We ran r²SCAN on Hf(CN2)2 (space group Pbcn, #60) and found that its ρ is 3.79 g/cm³, its E_hull (compound itself excluded from the hull) is 24 meV per atom and its cohesive energy E_c is 6.46 eV/atom. We ran r2SCAN+rVV10 on NiAuSn2Bi4 (space group P21/m, #11) and found that its ρ is 10.01 g/cm³, its E_hull (compound itself excluded from the hull) is 33 meV per atom, its cohesive energy E_c is 3.31 eV/atom and its electronic density of states at the Fermi level N(E_F) is 0.33 per eV per atom. We ran r2SCAN+rVV10 on MgBe2N2 (space group P-3m1, #164) and found that its ρ is 3.10 g/cm³, its E_hull (compound itself excluded from the hull) is -99 meV per atom and its cohesive energy E_c is 5.10 eV/atom. When Al3GaGe4Se4 (space group R-3m, #166) is calculated with HSE06+D3, the ρ is 4.193 g/cm³, the average nearest-neighbor distance ⟨d_NN⟩ is 2.441 Å, the lattice constant a is 7.749 Å and the lattice parameter c is 34.60 Å. We ran r²SCAN on CoTeSe (space group P213, #198) and found that its ρ is 7.62 g/cm³, its E_hull (compound itself excluded from the hull) is 22 meV per atom, its cohesive energy E_c is 3.40 eV/atom and its electronic density of states at the Fermi level N(E_F) is 0.31 per eV per atom. When InSbF6 (space group C2/m, #12) is calculated with r²SCAN, the ρ is 4.06 g/cm³. In the lab, FeNi (tetrataenite, P4/mmm) shows a density of 8.28 g/cm³. We ran r²SCAN on FeNi (space group Pmma, #51) and found that its ρ is 8.45 g/cm³. We ran r²SCAN on CsBaMnCrN4 (space group Pbcm, #57) and found that its ρ is 5.15 g/cm³, its E_hull (compound itself excluded from the hull) is 13 meV per atom and its cohesive energy E_c is 4.27 eV/atom. We ran r²SCAN on Co-B-W metallic glass (22 at.% B and 12 at.% W, balance Co) (remark: a learned potential made the glass) and found that its mass density is 10.3 g/cm³. We ran r²SCAN on delafossite AgScO2 (space group R-3m, #166) and found that its ρ is 5.57 g/cm³, its E_hull (compound itself excluded from the hull) is -32 meV per atom and its cohesive energy E_c is 5.64 eV/atom. When Ni3InP5 (space group Pmn21) is calculated with r2SCAN+rVV10, the ρ is 5.68 g/cm³, the E_hull (compound itself excluded from the hull) is 79 meV per atom, the cohesive energy E_c is 4.27 eV/atom and the electronic density of states at the Fermi level N(E_F) is 0.25 per eV per atom. When amorphous tin zirconium indium oxide (Sn0.58Zr0.26In0.16O1.92) is calculated with r2SCAN+rVV10 (remark: a learned potential made the glass), the mass density is 6.277 g/cm³, the Young's modulus of elasticity is 135.439 GPa, the average cation CN is 6.062, the average distance between bonded atoms is 2.104 Å and the energy of formation ΔE_f is -2.245 eV/atom.